non-crystalline Si20.5B8.3La7.2O64.1 / r²SCAN+rVV10 (remark: a learned potential made the glass) / electronic dielectric constant 2.63 / static dielectric constant κ 7.72
amorphous Al68Mg32 oxide / r²SCAN+rVV10 (remark: a learned potential made the glass) / electronic dielectric constant 2.78 / static dielectric constant κ 8.71
non-crystalline Si35.6B6.8O9.8N47.8 / r²SCAN+rVV10 (remark: a learned potential made the glass) / electronic dielectric constant 3.80 / static dielectric constant κ 7.61
non-crystalline Si25.8P6.5O67.7 / r²SCAN+rVV10 (remark: a learned potential made the glass) / electronic dielectric constant 2.20 / static dielectric constant κ 4.04
non-crystalline Hf22.6Si9.1Al2O66.3 / r²SCAN+rVV10 (remark: a learned potential made the glass) / electronic dielectric constant 3.67 / static dielectric constant κ 14.5
non-crystalline arsenic-antimony-selenium (28 at.% As, 36 at.% Sb and 36 at.% Se) / r²SCAN+rVV10 (remark: a learned potential made the glass) / electronic dielectric constant 14.6 / static dielectric constant κ 27.7
amorphous In67Sn18Zn9Al6 oxide / r²SCAN+rVV10 (remark: a learned potential made the glass) / electronic dielectric constant 4.41 / static dielectric constant κ 15.5
non-crystalline IGO (In:Ga = 68:32) / r²SCAN+rVV10 (remark: a learned potential made the glass) / electronic dielectric constant 4.26 / static dielectric constant κ 15.8